compound	symmetry	case	theory	result	lab value
CaZnSe$_{2}$	P3m1	-	DFT (PBEsol)	volumetric mass density 3.925 g/cc; average nearest-neighbor distance 2.530 Å; unit-cell edge length a 4.222 Å; lattice constant c 7.220 Å; mean distance between the calcium site and the 4 closest atoms 2.755 Å	-
Sr$_{3}$SnSe$_{4}$	Pmm2	-	r²SCAN+rVV10	volumetric mass density 4.85 g/cc; E$_{compound}$ − E$_{competing}$ phases 26 meV per atom; E$_{coh}$ 4.40 eV/atom	-
TaCo	P4/mmm	non-spin-polarized	r2SCAN meta-GGA	volumetric mass density 14.40 g/cc; E$_{coh}$ 6.32 eV/atom; electronic density of states at the Fermi level N(E$_{F}$) 0.894 per eV per atom	-
Ca$_{2}$BiO$_{2}$(AsO$_{4}$)	Cmc2$_{1}$	-	r2SCAN meta-GGA	volumetric mass density 5.20 g/cc; E$_{compound}$ − E$_{competing}$ phases -43 meV per atom; E$_{coh}$ 4.94 eV/atom	-
Li$_{5}$ScIr$_{2}$	I$\bar{4}$2d	-	r2SCAN meta-GGA	volumetric mass density 6.66 g/cc; E$_{coh}$ 3.46 eV/atom; electronic density of states at the Fermi level N(E$_{F}$) 0.39 per eV per atom	-
Ta3ReS6	P6322	-	r2SCAN meta-GGA	volumetric mass density 8.79 g/cc; E$_{compound}$ − E$_{competing}$ phases 223 meV per atom; E$_{coh}$ 5.80 eV/atom; electronic density of states at the Fermi level N(E$_{F}$) 0.31 per eV per atom	-
Mg$_{2}$AuGa	Fm$\bar{3}$m	-	r2SCAN meta-GGA	volumetric mass density 7.32 g/cc; E$_{compound}$ − E$_{competing}$ phases 49 meV per atom; E$_{coh}$ 2.78 eV/atom; electronic density of states at the Fermi level N(E$_{F}$) 0.31 per eV per atom	-
MnCu$_{4}$Sn	F$\bar{4}$3m	-	r2SCAN meta-GGA	volumetric mass density 8.56 g/cc; E$_{compound}$ − E$_{competing}$ phases 5 meV per atom; E$_{coh}$ 3.72 eV/atom; electronic density of states at the Fermi level N(E$_{F}$) 0.15 per eV per atom	-
LiN	Immm	-	r2SCAN meta-GGA	volumetric mass density 1.95 g/cc; E$_{compound}$ − E$_{competing}$ phases -84 meV per atom; E$_{coh}$ 3.57 eV/atom; electronic density of states at the Fermi level N(E$_{F}$) 0.18 per eV per atom	-
Np$_{4}$As$_{2}$Te	I$\bar{4}$2d	-	DFT (PBE)	volumetric mass density 11.70 g/cc; E$_{compound}$ − E$_{competing}$ phases 107 meV per atom; E$_{coh}$ 4.64 eV/atom; electronic density of states at the Fermi level N(E$_{F}$) 3.29 per eV per atom	-
Ba$_{2}$NI	P$\bar{3}$m1	-	r²SCAN+rVV10	volumetric mass density 5.63 g/cc; E$_{coh}$ 3.99 eV/atom	-
Al$_{2}$GeO$_{4}$(OH)$_{2}$	C2/c	-	r2SCAN meta-GGA	volumetric mass density 3.81 g/cc; E$_{compound}$ − E$_{competing}$ phases 7 meV per atom; E$_{coh}$ 5.29 eV/atom	-
SbSI	Pnma	-	optB86b-vdW	volumetric mass density 4.79 g/cc; E$_{compound}$ − E$_{competing}$ phases 33 meV per atom	density = 5.33 g/cm³ (308 K, X-ray)
β-K2SO4-type Tl$_{2}$SeO$_{4}$	-	-	r²SCAN+rVV10	volumetric mass density 7.23 g/cc; E$_{compound}$ − E$_{competing}$ phases -38 meV per atom; E$_{coh}$ 3.62 eV/atom	density = 6.875 g/cm³ (orthorhombic, 298 K)
CsAuHg	Cmcm	-	r2SCAN meta-GGA	volumetric mass density 7.81 g/cc; E$_{coh}$ 1.76 eV/atom	-
BaSrZrO4	I4mm	-	r2SCAN meta-GGA	volumetric mass density 5.56 g/cc; E$_{coh}$ 6.35 eV/atom	-
AgAuF4	I4/mcm	-	r²SCAN+rVV10	volumetric mass density 7.36 g/cc; E$_{compound}$ − E$_{competing}$ phases -80 meV per atom; E$_{coh}$ 3.05 eV/atom	-
Cs$_{3}$AcV$_{2}$O$_{8}$	P$\bar{3}$m1	-	r2SCAN meta-GGA	volumetric mass density 4.87 g/cc; E$_{compound}$ − E$_{competing}$ phases -15 meV per atom; E$_{coh}$ 5.46 eV/atom	-
Nb2Ru3GeSi	R3m	no spin	r2SCAN meta-GGA	volumetric mass density 8.96 g/cc; E$_{coh}$ 6.27 eV/atom	-
InGaS2	I4/mcm	-	r²SCAN+rVV10	volumetric mass density 4.52 g/cc; E$_{coh}$ 3.61 eV/atom	-
MnCr$_{2}$TiS$_{6}$	R3	-	r2SCAN meta-GGA	volumetric mass density 3.75 g/cc; E$_{coh}$ 4.40 eV/atom	-
Rb$_{2}$CuAuC$_{4}$	P$\bar{3}$m1	-	r2SCAN meta-GGA	volumetric mass density 3.15 g/cc; E$_{compound}$ − E$_{competing}$ phases 345 meV per atom; E$_{coh}$ 4.68 eV/atom	-
SmPd2Sb2	P4/nmm	-	r2SCAN meta-GGA	volumetric mass density 9.02 g/cc; E$_{compound}$ − E$_{competing}$ phases 88 meV per atom; electronic density of states at the Fermi level N(E$_{F}$) 0.40 per eV per atom	-
NaRuO$_{2}$	R$\bar{3}$m	-	r²SCAN+rVV10	volumetric mass density 6.11 g/cc; E$_{compound}$ − E$_{competing}$ phases 69 meV per atom; E$_{coh}$ 4.72 eV/atom; electronic density of states at the Fermi level N(E$_{F}$) 0.34 per eV per atom	-
CrO(OH)	Pnma	-	r²SCAN+U+rVV10	volumetric mass density 4.37 g/cc; E$_{compound}$ − E$_{competing}$ phases 5 meV per atom	density = 4.47 g/cm³ (bracewellite, single crystal)
PrThSbSe	R3m	-	r²SCAN+rVV10	volumetric mass density 8.09 g/cc; E$_{compound}$ − E$_{competing}$ phases 18 meV per atom; electronic density of states at the Fermi level N(E$_{F}$) 0.48 per eV per atom	-
Yb$_{7}$Pb$_{3}$O$_{2}$	I4/mmm	-	r2SCAN meta-GGA	volumetric mass density 10.61 g/cc; E$_{compound}$ − E$_{competing}$ phases 0 meV per atom; E$_{coh}$ 3.91 eV/atom; electronic density of states at the Fermi level N(E$_{F}$) 2.06 per eV per atom	-
SrLuInO4	Pnma	-	r²SCAN+rVV10	volumetric mass density 7.80 g/cc; E$_{compound}$ − E$_{competing}$ phases 3 meV per atom; E$_{coh}$ 5.94 eV/atom	-
UTeSe	P4/nmm	-	DFT (PBE)	volumetric mass density 9.38 g/cc; E$_{compound}$ − E$_{competing}$ phases 133 meV per atom; E$_{coh}$ 4.56 eV/atom; electronic density of states at the Fermi level N(E$_{F}$) 1.59 per eV per atom	-
U$_{3}$Bi$_{2}$N$_{2}$	I4/mmm	-	DFT (PBE)	volumetric mass density 12.60 g/cc; E$_{compound}$ − E$_{competing}$ phases 36 meV per atom; E$_{coh}$ 5.67 eV/atom; electronic density of states at the Fermi level N(E$_{F}$) 1.44 per eV per atom	-
MoAu2	Immm	-	r2SCAN meta-GGA	volumetric mass density 15.93 g/cc; E$_{compound}$ − E$_{competing}$ phases 323 meV per atom; E$_{coh}$ 3.84 eV/atom; electronic density of states at the Fermi level N(E$_{F}$) 0.69 per eV per atom	-
NaMn2PO	P4mm	-	r2SCAN meta-GGA	volumetric mass density 3.44 g/cc; E$_{compound}$ − E$_{competing}$ phases 143 meV per atom; E$_{coh}$ 3.83 eV/atom	-